With r2SCAN, we obtain for ZrNiP₂ in Pnma, No. 62 an interband ε2 (0.5 eV) of 50, an interband ε2 (0.75 eV) of 42, an interband ε2 (1 eV) of 28, an interband ε2 (1.25 eV) of 22, an interband ε2 (1.5 eV) of 20 and an interband ε2 (2 eV) of 18. Calculations on ScFe3B2 in P6/mmm with r2SCAN yield an interband ε2 (3 eV) of 12 and an interband ε2 (5 eV) of 9.1.